First-principles data

According to r2SCAN+rVV10 shifted to the HSE06 gap, BaS2F10 (space group C2/c) has a RI (long-wavelength limit) of 1.56, an electronic dielectric constant of 2.45, a n(589 nm) of 1.58, a birefringence in the long-wavelength limit of 0.096, a refractive-index anisotropy at 589 nm of 0.104 and an Abbe's number of 54.
According to HSE, the O 1s photoelectron line of Al2CaO4 (space group P21/m) has a binding energy EB (E_VBM = 0) of 527.09 eV.
At the r²SCAN level, Ho7S8 (space group Fm-3m) shows a formation energy of -2.33 eV per atom.
At the r²SCAN level, Au3Cu (space group P4/mmm) shows a formation energy of -0.03 eV per atom. As measured, Au3Cu (phase not stated) has a formation enthalpy of -16.1 kJ/mol (298 K).